PbSnSe2 (space group P4/mmm) by r²SCAN => volume 28.4 Å³ per atom
LiCuO (space group I4/mmm) by GW (G0W0 from r2SCAN) => quasiparticle weight at valence top 0.69, quasiparticle weight at conduction bottom 0.78
WMo3S4Se2Te2 (space group No. 156), ordering with P3m1 symmetry, 4% of pairs unlike by vdW-DF-cx (remark: doubtful: it includes the strain energy of another functional's geometry) => formation energy -0.69 eV per atom
Cu3NbSe3S (space group R3m) by r²SCAN (remark: signs depend on the cell's orientation) => ions' part of the Pockels coefficient (r33) -0.13 pm/V, ions' part of the Pockels coefficient (r22) 0.09 pm/V, ions' part of the Pockels coefficient (r51) 0.03 pm/V, ions' part of the Pockels coefficient (r13) 0.11 pm/V
Ba(OH)2·H2O (space group No. 26), (120)-oriented surface, terminated by H over half a layer of O2H2, half a layer of O2H2, O, Ba, H and H, from the bulk band edges by r2SCAN+rVV10 => surface ionization energy 5.68 eV
La2PtS (space group No. 166) by r2SCAN+rVV10 => formation energy -1.75 eV per atom
rock-salt TiC (space group Fm-3m), S substituting for C, 1 in 27 by SevenNet-l3i5 (machine-learned potential) => substitution energy -0.89 eV
V3Co4Zn (space group No. 166), at the lattice parameters of Ti3Co4Zn by PBEsol+DMFT => largest lasting moment of a d shell in the paramagnet 0.920 μB, largest instantaneous moment of a d shell 2.001 μB, mass enhancement of the quasiparticles 2.307
Sr2YMnO5 (space group No. 36) by r2SCAN+U => mean spins with what they induce (Mn) 4 μB
Hf2Ni9Ge (space group P4/mmm) by r²SCAN => volume 12.1 Å³ per atom
PbHgZnTe3 (space group No. 107), at 4 gigapascals by r²SCAN => volume 27.1 Å³ per atom
VIBr3 (space group No. 31) by r2SCAN+U+rVV10 => site moments (V) 1.07 μB, site moments (I) -0.05 μB
Gd4Y12O23 (space group No. 1) by r²SCAN => shear modulus 61 GPa, Young's modulus 161 GPa
Y2RuGe2 (space group C2/m) by HSE06 => theoretical band gap 0.00 eV
Fe0.75Co0.25Pt (space group No. 123), randomly substituted solid solution by r²SCAN => mixing energy -20.5 meV/atom, interaction parameter -0.218 eV per shared site, net spin moment 1.66 μB/atom, density 15.14 g/cm³, volume above Vegard's law 0.3 %
Ti4RhIr2 (space group No. 166) by r²SCAN => plasma frequency 3.76 eV, rms Fermi velocity 4.04 ×10⁵ m/s, resistivity times mean free path 15.2 ×10⁻¹⁶ Ω m², lowest plasma frequency 3.75 eV, highest plasma frequency 3.77 eV, resistivity times mean free path along best axis 15.1 ×10⁻¹⁶ Ω m²